Q: What does HSEsol give for Tl2ZnF4 (space group I4/mmm)?
A: The calculated energy gap is 4.65 eV.

Task: estimate the PET-OMat-S (machine-learned potential) result for Cd2 Mg3 Pt2 (space group R3̄m, No. 166).
Answer: lowest Γ-point phonon frequency excluding acoustic modes (imaginary reported as negative) 47.50 cm-1

Q: What does r2SCAN+rVV10 give for Co5 La12 Rh1 (space group C2/m, No. 12)?
A: The V_zz(Rh) is -1.94 ×10²¹ V/m² and the Rh quadrupolar asymmetry parameter η_Q is 0.05.

Q: What does r2SCAN + spin-orbit coupling give for holes in SrV2O6 (space group Pnma) (remark: The holes are so heavy that they may hop rather than move in bands, which the calculation assumes)?
A: The S (900 K, doping 1e+18 cm⁻³) is 901 μV K⁻¹, the S (900 K, doping 1e+19 cm⁻³) is 703 μV K⁻¹, the S (900 K, doping 1e+20 cm⁻³) is 505 μV K⁻¹ and the S (900 K, doping 1e+21 cm⁻³) is 308 μV K⁻¹.

Task: estimate the r²SCAN result for Mg1 Rh2 Sr2 (space group P4/mbm, No. 127).
Answer: average volume per atom 24.0 Å3/atom

Task: estimate the r²SCAN result for Na2VAs2 (space group Ibam).
Answer: absolute value of eQV_zz/h at the vanadium nucleus 3.74 MHz, maximum vanadium nuclear quadrupole resonance (NQR) frequency 0.795 MHz, V_zz(As) 15.5 ×10²¹ V/m², As quadrupolar asymmetry parameter η_Q 0.35, absolute value of eQV_zz/h at the arsenic nucleus 117 MHz and maximum arsenic nuclear quadrupole resonance (NQR) frequency 59.6 MHz

Task: estimate the r²SCAN result for In1 Y2 Zr1 (space group P4/mmm, No. 123).
Answer: 4d-projected local density of states at the Fermi level per eV per yttrium atom 0.66, 4d-projected local density of states at the Fermi level per eV per zirconium atom 0.92, 5s-projected local density of states at the Fermi level per eV per indium atom 0.009 and 5p-projected local density of states at the Fermi level per eV per indium atom 0.19

Q: What does r²SCAN give for Co-Fe-B-Si metallic glass (27 at.% Fe, 12 at.% B and 8 at.% Si, balance Co) (remark: a learned potential made the glass; this method failed its lab check)?
A: The phonon contribution to the thermal conductivity at room temperature is 0.96 W/(m K).